Computed values

r²SCAN predicts that Ga2InSr8 (space group C2/m, #12) has an energy above the convex hull of 14 meV/atom, a cohesive energy (E_coh) of 2.34 eV/atom, a Fermi-level density of states of 0.32 per eV per atom, an unrenormalized Sommerfeld coefficient γ_0 of 8.4 mJ/(mol K²) and a mass density of 3.66 g/cc. r²SCAN predicts that Ni2TiSr (space group P4/mmm, #123) has an energy above the convex hull of 276 meV/atom, a cohesive energy (E_coh) of 4.00 eV/atom, a Fermi-level density of states of 0.68 per eV per atom, an unrenormalized Sommerfeld coefficient γ_0 of 6.44 mJ/(mol K²) and a mass density of 5.97 g/cc.